First-principles data

- Sc3AuGa2 in P4/mmm: r2SCAN ΔHf -0.73 eV atom⁻¹
- Ba₂Sn₀.₆₁₁Zr₀.₃₈₉O₄ in I4/mmm, configurationally random alloy: r2SCAN average Sn–O nearest-neighbor distance 2.08 angstrom, average Zr–O nearest-neighbor distance 2.10 angstrom
- Pt₂B (0001)/cubic ZnS (110) junction: r2SCAN+rVV10 minimum interfacial distance 2.38 angstrom, interface dipole Δ 0.44 eV
- Ti₄VIr₃ in I4/mmm: PET-OMat-S (machine-learned potential) lowest zone-centre optic mode frequency (negative when imaginary) 120.0 cm^-1
- Ta₃₅AgTe₅Se₅ in P4: r2SCAN+rVV10 (remark: the magnetic order is undecided) net magnetization 0.03 Bohr magnetons per atom
- MgCd5ZnTe7 in R3m: PBEsol (remark: without LO-TO splitting) highest phonon wavenumber at q = 0 (without LO–TO splitting) 268 cm^-1
- BaSrV₄N₈ in P3̄1m: r2SCAN average phonon frequency of the Ba atoms 93 cm^-1, average phonon frequency of the Sr atoms 116 cm^-1, average phonon frequency of the V atoms 373 cm^-1, average phonon frequency of the N atoms 486 cm^-1
- FeNi in Cm: HSE06 calculated E_gap 0.00 eV